We ran optB88-vdW on LaIrCoO6 [P312] (at 8 GPa) and found that its net magnetic moment is 0.25 μB/atom. We ran r2SCAN on Bi1 O4 Zr1 [P-1] and found that its net magnetic moment is 0.00 μB/atom. We ran r2SCAN on Ni2 Pt6 Rh1 [C2/m] and found that its net magnetic moment is 0.00 μB/atom. We ran r2SCAN on Al1 Co2 La1 [Pmma] (remark: the magnetic order is undecided) and found that its net magnetic moment is 0.00 μB/atom. When ZnCrF6 [R-3] is calculated with r2SCAN+U, the net magnetic moment is 0.25 μB/atom. When HfTaSe4 [C2/m] is calculated with r2SCAN, the net magnetic moment is 0.00 μB/atom. We ran r2SCAN+U on Ba2 O5 Ti2 [Pmmm] and found that its net magnetic moment is 0.06 μB/atom. We ran HLE17 on Cu8 Ni2 Rh1 Ru1 [I4/mmm] (remark: doubtful) and found that its net magnetic moment is 0.20 μB/atom. When Mg1 Sb2 Sn1 [Pna21] is calculated with r2SCAN+rVV10, the net magnetic moment is 0.00 μB/atom. We ran rev-vdW-DF2 on AsTeSe [C2/m] and found that its net magnetic moment is 0.00 μB/atom. We ran r2SCAN+U on Na1 O5 Ti1 U1 [C2/c] and found that its net magnetic moment is 0.00 μB/atom. We ran r2SCAN+rVV10 on HgReCl6 [C2] and found that its net magnetic moment is 0.00 μB/atom. We ran HSE06 on Cu2 Te3 [C2/m] and found that its net magnetic moment is 0.00 μB/atom. When As1 Sb1 Se3 [P21/c] is calculated with r2SCAN+rVV10, the net magnetic moment is 0.00 μB/atom. When Co1 Cu2 In6 Ni6 [R-3] is calculated with r2SCAN, the net magnetic moment is 0.17 μB/atom. We ran r2SCAN on V4GaAl [Cmmm] and found that its net magnetic moment is 0.00 μB/atom.